[DFT-PBEsol] N8SiZr5 (R-3m): elastic Debye temperature = 518.4 K